Simulation summary

formula, symmetry, method, volume of the conventional unit cell [Å³], number of formula units Z
SnV2O4, #14, r2SCAN+U+rVV10, 354.2, 4